First-principles data

Q: What does r2SCAN+rVV10 give for Sr2BiAlSe5 (Cmc21, No. 36) (at 300 K)?
A: The median speed (heat carriers along the worst direction) is 1.4 km/s and the median lifetime (heat carriers along the worst direction) is 17 ps.